Calculated properties

[r²SCAN+U] CrBF5 [C2/c, #15] (remark: the magnetic order is undecided): total spin moment = 4.00 μB per formula unit
[MS2] Ga4Mn [Im-3m, #229] (remark: in its own antiferromagnetic order): total magnetic moment per formula unit = 0.00 μB
[DFT-r2SCAN] Al9Fe3Mg [C2/m, #12]: magnetic moment = 4.83 μB/formula unit
[DFT-r2SCAN] MnMgO4 [P-1, #2]: net magnetic moment = 1.00 μB per formula unit
[rev-vdW-DF2] YCBr [C2/m, #12]: total magnetic moment = 0.00 μB/formula unit
[DFT-r2SCAN] Pd5Th3Ba2P5 [P3m1, #156]: magnetic moment = 0.00 μB per formula unit
[DFT-r2SCAN] MgPdCuBi [F-43m]: magnetic moment = 0.00 μB per formula unit
[TM] Co2NdP2 [I4/mmm, #139]: total magnetic moment = 4.56 μB/formula unit
[DFT-r2SCAN] HgMnTe2 [P3m1] (remark: not the ground state): total spin moment = 5.0 μB per formula unit
[r²SCAN+U] MnCuAgF6 [P42nm, #102]: total magnetic moment per formula unit = 3.00 μB
[DFT-r2SCAN] AlNiNb [Cmcm, #63] (remark: the magnetic order is undecided): M_tot per f.u. = 0.83 μ_B
[r²SCAN+rVV10] K2Te2 (potassium ditelluride) [Pbam, #55]: total magnetic moment = 0.00 μB/formula unit
[r²SCAN+rVV10] Be3B [Cmcm, #63]: magnetic moment = 0.00 μB per formula unit
[r²SCAN+U] CrIn2O3 [P1, #1] (remark: the magnetic order is undecided): total magnetic moment = 0.60 μB/formula unit
[DFT-HSE06] double perovskite barium lutetium tantalate: M_tot per f.u. = 0.00 μ_B
[DFT-r2SCAN] NbZr2SrN5 [Pnma, #62]: M_tot = 0.00 μB per formula unit